Simulation summary

Within hybrid DFT (HSE06), cubic perovskite rubidium nickel trifluoride(210) (outermost layer a half-occupied layer of RbF, subsurface NiF2, from the bulk band edges) is found to have a surface EA of 1.16 eV.

Within r2SCAN + spin-orbit coupling, p-type carriers in DyTiO3Cl [C2/m, No. 12] is found to have a Seebeck coefficient at 600 K and a carrier concentration of 1e+18 cm⁻³ of 801 uV/K, a Seebeck coefficient at 600 K and a carrier concentration of 1e+19 cm⁻³ of 602 uV/K, a Seebeck coefficient at 600 K and a carrier concentration of 1e+20 cm⁻³ of 404 uV/K and a Seebeck coefficient at 600 K and a carrier concentration of 1e+21 cm⁻³ of 206 uV/K.